1. BiGa3Se6 (space group Pm, No. 6): rVV10 unit cell volume (Z = 1) 268.4 Å³
2. Al3SbAs2 (space group Imm2): r2SCAN+rVV10 cell volume 296.8 Å³, number of atoms in the cell 12, volume per atom 24.73 Å³
3. AgCuAl (space group Imm2, No. 44): DFT-r2SCAN unit-cell volume (Z = 2) 85.91 Å³, volume per atom 14.32 Å³
4. potassium beta-alumina (KAl11O17): DFT-r2SCAN unit-cell volume (58 atoms) 616.5 Å³
5. Ga2AsSb (space group R-3m): DFT (LDA) cell volume V (hexagonal axes) 244.1 Å³, number of atoms in the cell 12, volume per atom 20.34 Å³
6. NiMoO3 (space group Pm, No. 6): r2SCAN+U unit-cell volume 852.8 Å³, number of atoms in the cell 80
7. InGa2Sb3 (space group Cc, No. 9): r2SCAN+rVV10 volume of the conventional unit cell (24 atoms) 728.9 Å³
8. PbGe (space group F-43m, No. 216): DFT-PBE conventional cell volume (8 atoms) 265.7 Å³
9. Mg2Zn3Se4Te (space group R3m): DFT-PBEsol unit cell volume (hexagonal axes) 750.2 Å³, number of formula units Z 3
10. B1 ZnO: DFT-HSE06 unit cell volume 78.08 Å³, number of formula units Z 4
11. ordered W0.75Mo0.25S2 (space group P-6m2, No. 187): SevenNet-0+D3(BJ) (machine-learned potential) volume of the conventional unit cell (12 atoms) 207.1 Å³, volume per atom 17.26 Å³
12. Ba3ThTl2Sn6 (space group P-3m1): vdW-DF-cx conventional cell volume (12 atoms) 392.5 Å³, volume per atom 32.71 Å³
13. Ra2Rh5B4 (space group Fmmm, No. 69): DFT-PBE unit-cell volume 691.2 Å³, number of formula units Z 4
14. TaGe (space group F-43m, No. 216): WC conventional cell volume (Z = 4) 193.7 Å³
15. CsLaCo2O6 (space group Fm-3m, No. 225): DFT-r2SCAN unit cell volume 472.8 Å³, number of formula units Z 4
16. VCo5Al2 (space group R-3m, No. 166): DFT-r2SCAN (remark: doubtful) volume of the conventional unit cell (hexagonal axes) 276.2 Å³, number of atoms in the cell 24, volume per atom 11.51 Å³
17. Co2NiSi6 (space group Immm, No. 71): PET-OMAD-S (machine-learned potential) cell volume V 226.5 Å³, number of formula units Z 2
18. BaAlBO4 (space group F-43m, No. 216): DFT-r2SCAN volume of the unit cell 394.8 Å³, number of formula units Z 4, volume per atom 14.10 Å³
19. Sr2GaSbAs (space group P21/m, No. 11): r2SCAN+rVV10 unit-cell volume 308.8 Å³, number of atoms in the cell 10
20. SrCuSF (space group P4/nmm, No. 129): DFT-r2SCAN volume of the unit cell (Z = 2) 133.8 Å³
21. YBeAl (space group P-6m2, No. 187): DFT-r2SCAN volume of the conventional unit cell 114.1 Å³, number of atoms in the cell 6
22. Ca2ZrSnO6 (space group P4/mmm, No. 123): AM05 unit cell volume 135.4 Å³, number of atoms in the cell 10, volume per atom 13.54 Å³
23. KYHf2N4 (space group R-3m, No. 166): DFT-r2SCAN unit cell volume (hexagonal axes) 337.4 Å³, number of atoms in the cell 24
24. HfPtSi (space group Pnma, No. 62): DFT-r2SCAN cell volume V 192.0 Å³, number of formula units Z 4
25. PtC2O4 (space group P21/c): DFT-PBEsol unit cell volume (Z = 2) 193.2 Å³, volume per atom 13.80 Å³
26. VCo2Zn (space group P4/mmm, No. 123): DFT-r2SCAN cell volume (Z = 1) 45.86 Å³, volume per atom 11.46 Å³
27. Sc7Sn (space group Fm-3m): DFT-r2SCAN unit cell volume (32 atoms) 771.2 Å³
28. Ca2MgSbAs (space group Cmc21, No. 36): DFT-PBEsol volume of the conventional unit cell (20 atoms) 528.2 Å³
29. YScCSe (space group P63mc, No. 186): DFT-HSE06 unit cell volume (Z = 2) 145.6 Å³
30. W (space group Im-3m, No. 229): DFT-r2SCAN cell volume 31.41 Å³, number of atoms in the cell 2
31. La12Co6In (space group Im-3): DFT-PBE unit cell volume 1052 Å³, number of atoms in the cell 38
32. BaOsRuO6 (space group P312, No. 149): MACE-MPA-0 (machine-learned potential) unit-cell volume (9 atoms) 141.6 Å³, volume per atom 15.73 Å³